First-principles data

ZrTi2Co (Pnma) by r²SCAN → reflectivity for light of wavelength 450 nm 56 %, reflectivity for light of wavelength 550 nm 58 %, reflectivity for light of wavelength 633 nm 56 %, reflectivity for light of wavelength 650 nm 56 %
TaCo2B2 (I4/mmm) by r²SCAN → reflectivity for light of wavelength 450 nm 49 %, reflectivity for light of wavelength 550 nm 54 %, reflectivity for light of wavelength 633 nm 58 %, reflectivity for light of wavelength 650 nm 58 %
Tl2CrBr4 (I4/mmm) by r2SCAN+U+rVV10 → reflectivity for light of wavelength 450 nm 15 %, reflectivity for light of wavelength 550 nm 14 %, reflectivity for light of wavelength 633 nm 13 %, reflectivity for light of wavelength 650 nm 12 %
LaPd9In2 (P4/mmm) by r²SCAN → reflectivity for light of wavelength 450 nm 53 %, reflectivity for light of wavelength 550 nm 60 %, reflectivity for light of wavelength 633 nm 55 %, reflectivity for light of wavelength 650 nm 55 %
ordered IrGa0.5Al0.5 (Fm-3m) by r²SCAN → reflectivity for light of wavelength 450 nm 41 %, reflectivity for light of wavelength 550 nm 43 %, reflectivity for light of wavelength 633 nm 47 %, reflectivity for light of wavelength 650 nm 47 %
BaAu4Ga2Al (R-3m) by r²SCAN → reflectivity for light of wavelength 450 nm 66 %, reflectivity for light of wavelength 550 nm 65 %, reflectivity for light of wavelength 633 nm 64 %, reflectivity for light of wavelength 650 nm 64 %
YMg3Pt12 (P4/mmm) by r²SCAN → reflectivity for light of wavelength 450 nm 65 %, reflectivity for light of wavelength 550 nm 64 %, reflectivity for light of wavelength 633 nm 56 %, reflectivity for light of wavelength 650 nm 55 %
Hf3C2O (C2/m) by r²SCAN → reflectivity for light of wavelength 450 nm 25 %, reflectivity for light of wavelength 550 nm 46 %, reflectivity for light of wavelength 633 nm 58 %, reflectivity for light of wavelength 650 nm 60 %
SrAuAl2 (Cmcm) by r²SCAN → reflectivity for light of wavelength 450 nm 50 %, reflectivity for light of wavelength 550 nm 47 %, reflectivity for light of wavelength 633 nm 48 %, reflectivity for light of wavelength 650 nm 49 %
La2Pd4Ge3Bi (P-4m2) by r²SCAN → reflectivity for light of wavelength 450 nm 39 %, reflectivity for light of wavelength 550 nm 49 %, reflectivity for light of wavelength 633 nm 48 %, reflectivity for light of wavelength 650 nm 49 %
Zr4PN2 (Cmcm) by r²SCAN → reflectivity for light of wavelength 450 nm 51 %, reflectivity for light of wavelength 550 nm 56 %, reflectivity for light of wavelength 633 nm 55 %, reflectivity for light of wavelength 650 nm 56 %
La2Pd5Pt (Pbam) by r²SCAN → reflectivity for light of wavelength 450 nm 51 %, reflectivity for light of wavelength 550 nm 52 %, reflectivity for light of wavelength 633 nm 50 %, reflectivity for light of wavelength 650 nm 49 %
Ca4CuAuN2 (Amm2) by r²SCAN → reflectivity for light of wavelength 450 nm 45 %, reflectivity for light of wavelength 550 nm 40 %, reflectivity for light of wavelength 633 nm 46 %, reflectivity for light of wavelength 650 nm 47 %
Sr2Pt2GaAl (Ibam) by r²SCAN → reflectivity for light of wavelength 450 nm 53 %, reflectivity for light of wavelength 550 nm 55 %, reflectivity for light of wavelength 633 nm 60 %, reflectivity for light of wavelength 650 nm 60 %
CaP3 (C2/m) by r²SCAN → reflectivity for light of wavelength 450 nm 39 %, reflectivity for light of wavelength 550 nm 36 %, reflectivity for light of wavelength 633 nm 35 %, reflectivity for light of wavelength 650 nm 35 %
V2Au3 (P4/nmm) by r²SCAN → reflectivity for light of wavelength 450 nm 51 %, reflectivity for light of wavelength 550 nm 48 %, reflectivity for light of wavelength 633 nm 48 %, reflectivity for light of wavelength 650 nm 48 %
ZrNi6Zn5 (P2/m) by r²SCAN → reflectivity for light of wavelength 450 nm 50 %, reflectivity for light of wavelength 550 nm 56 %, reflectivity for light of wavelength 633 nm 56 %, reflectivity for light of wavelength 650 nm 57 %
AgIn3Sn2S8 (R3m) by r²SCAN → reflectivity for light of wavelength 450 nm 28 %, reflectivity for light of wavelength 550 nm 25 %, reflectivity for light of wavelength 633 nm 26 %, reflectivity for light of wavelength 650 nm 26 %
Ca3LaPt8 (P3m1) by r²SCAN → reflectivity for light of wavelength 450 nm 48 %, reflectivity for light of wavelength 550 nm 52 %, reflectivity for light of wavelength 633 nm 56 %, reflectivity for light of wavelength 650 nm 57 %
KAgZrTeSe2 (P2_1/m) by r2SCAN+rVV10 → reflectivity for light of wavelength 450 nm 34 %, reflectivity for light of wavelength 550 nm 36 %, reflectivity for light of wavelength 633 nm 32 %, reflectivity for light of wavelength 650 nm 31 %
ScMgAuZn (F-43m) by r²SCAN → reflectivity for light of wavelength 450 nm 34 %, reflectivity for light of wavelength 550 nm 42 %, reflectivity for light of wavelength 633 nm 56 %, reflectivity for light of wavelength 650 nm 59 %
PdHg4 (Im-3m) by r²SCAN → reflectivity for light of wavelength 450 nm 50 %, reflectivity for light of wavelength 550 nm 62 %, reflectivity for light of wavelength 633 nm 72 %, reflectivity for light of wavelength 650 nm 73 %
ZnCrN2 (I-42d) by r²SCAN → reflectivity for light of wavelength 450 nm 26 %, reflectivity for light of wavelength 550 nm 29 %, reflectivity for light of wavelength 633 nm 37 %, reflectivity for light of wavelength 650 nm 38 %
YRuRhP2 (I-4m2) by r²SCAN → reflectivity for light of wavelength 450 nm 44 %, reflectivity for light of wavelength 550 nm 47 %, reflectivity for light of wavelength 633 nm 52 %, reflectivity for light of wavelength 650 nm 52 %